Formula; Space group; Functional; Result
cesium manganese bromide Cs3Mn2Br7; No. 139; r²SCAN+U+rVV10; "principal component of the electric field gradient at the manganese site -1.01 ×10²¹ V/m²; η_Q(Mn) 0.00; absolute value of the nuclear quadrupole coupling constant of manganese 8.09 MHz; highest pure quadrupole resonance frequency of manganese 2.43 MHz"
V4W intermetallic; No. 166; DFT (r2SCAN); "principal component of the electric field gradient at the tungsten site -3.63 ×10²¹ V/m²; η_Q(W) 0.00"
strontium gold scandium telluride SrAuScTe3; No. 62; r²SCAN+rVV10; "principal component of the electric field gradient at the strontium site 2.54 ×10²¹ V/m²; η_Q(Sr) 0.66; absolute value of the nuclear quadrupole coupling constant of strontium 18.7 MHz; highest pure quadrupole resonance frequency of strontium 3.01 MHz; principal component of the electric field gradient at the scandium site -1.36 ×10²¹ V/m²; η_Q(Sc) 0.31"
Ba2Pt2Au intermetallic; No. 15; DFT (r2SCAN); "principal component of the electric field gradient at the barium site 9.96 ×10²¹ V/m²; η_Q(Ba) 0.55; absolute value of the nuclear quadrupole coupling constant of barium 56.8 MHz; highest pure quadrupole resonance frequency of barium 29.8 MHz"
cadmium beryllium telluride CdBeTe2; No. 31; r²SCAN+rVV10; "principal component of the electric field gradient at the cadmium site -2.12 ×10²¹ V/m²; η_Q(Cd) 0.02; principal component of the electric field gradient at the beryllium site -0.066 ×10²¹ V/m²; η_Q(Be) 0.34; absolute value of the nuclear quadrupole coupling constant of beryllium 0.084 MHz; highest pure quadrupole resonance frequency of beryllium 0.043 MHz"
LaPd2Sn intermetallic; No. 62; DFT (r2SCAN); "principal component of the electric field gradient at the lanthanum site 3.37 ×10²¹ V/m²; η_Q(La) 0.17; absolute value of the nuclear quadrupole coupling constant of lanthanum 16.8 MHz; highest pure quadrupole resonance frequency of lanthanum 3.59 MHz; principal component of the electric field gradient at the palladium site 9.06 ×10²¹ V/m²; η_Q(Pd) 0.91"
YMn2Ga4 intermetallic; No. 139; DFT (r2SCAN); "principal component of the electric field gradient at the gallium site -2.81 ×10²¹ V/m²; η_Q(Ga) 0.92; absolute value of the nuclear quadrupole coupling constant of gallium 11.6 MHz; highest pure quadrupole resonance frequency of gallium 6.59 MHz"
LaRhHg; Cmcm; DFT (r2SCAN); "principal component of the electric field gradient at the lanthanum site -3.65 ×10²¹ V/m²; absolute value of the nuclear quadrupole coupling constant of lanthanum 18.2 MHz; principal component of the electric field gradient at the rhodium site -11.3 ×10²¹ V/m²; η_Q(Rh) 0.79"
francium thallium iron oxide Fr2TlFeO4; No. 82; r²SCAN+U; "principal component of the electric field gradient at the thallium site 11.6 ×10²¹ V/m²; η_Q(Tl) 0.00; principal component of the electric field gradient at the iron site 2.18 ×10²¹ V/m²; η_Q(Fe) 0.00; principal component of the electric field gradient at the oxygen site 9.72 ×10²¹ V/m²; η_Q(O) 0.12"
Ca2NiPt4Sn3 intermetallic; No. 115; DFT (r2SCAN); "principal component of the electric field gradient at the calcium site 2.44 ×10²¹ V/m²; η_Q(Ca) 0.05; absolute value of the nuclear quadrupole coupling constant of calcium 2.41 MHz; highest pure quadrupole resonance frequency of calcium 0.516 MHz; principal component of the electric field gradient at the nickel site -3.60 ×10²¹ V/m²; η_Q(Ni) 0.00"
SnSbAs; No. 44; r²SCAN+rVV10; "principal component of the electric field gradient at the tin site -2.77 ×10²¹ V/m²; η_Q(Sn) 0.30; principal component of the electric field gradient at the arsenic site -7.86 ×10²¹ V/m²; η_Q(As) 0.22; absolute value of the nuclear quadrupole coupling constant of arsenic 59.1 MHz; highest pure quadrupole resonance frequency of arsenic 29.8 MHz"
silver gallium selenide Ag3GaSe3; No. 14; DFT (r2SCAN); "principal component of the electric field gradient at the gallium site -5.29 ×10²¹ V/m²; η_Q(Ga) 0.37; absolute value of the nuclear quadrupole coupling constant of gallium 21.9 MHz; highest pure quadrupole resonance frequency of gallium 11.2 MHz"
Sc3Pd2CuIn3 intermetallic; No. 189; DFT (r2SCAN); "principal component of the electric field gradient at the scandium site 1.76 ×10²¹ V/m²; η_Q(Sc) 0.17; absolute value of the nuclear quadrupole coupling constant of scandium 9.38 MHz; highest pure quadrupole resonance frequency of scandium 2.00 MHz; principal component of the electric field gradient at the palladium site 13.2 ×10²¹ V/m²; η_Q(Pd) 0.00"
Sc4RhZn; F-43m; DFT (r2SCAN); "principal component of the electric field gradient at the rhodium site 7.06 ×10²¹ V/m²; η_Q(Rh) 0.00; principal component of the electric field gradient at the zinc site 1.22 ×10²¹ V/m²; η_Q(Zn) 0.00; absolute value of the nuclear quadrupole coupling constant of zinc 3.60 MHz; highest pure quadrupole resonance frequency of zinc 1.08 MHz"
ScCoSi3; I4mm; DFT (r2SCAN); "principal component of the electric field gradient at the scandium site 1.33 ×10²¹ V/m²; η_Q(Sc) 0.00; absolute value of the nuclear quadrupole coupling constant of scandium 7.07 MHz; highest pure quadrupole resonance frequency of scandium 1.52 MHz; principal component of the electric field gradient at the cobalt site -0.78 ×10²¹ V/m²; η_Q(Co) 0.00"
TlAlO2; Fd-3m; DFT (r2SCAN); "principal component of the electric field gradient at the thallium site 0.00 ×10²¹ V/m²; principal component of the electric field gradient at the aluminum site 0.00 ×10²¹ V/m²; principal component of the electric field gradient at the oxygen site 1.76 ×10²¹ V/m²; η_Q(O) 0.00; absolute value of the nuclear quadrupole coupling constant of oxygen 1.09 MHz; highest pure quadrupole resonance frequency of oxygen 0.326 MHz"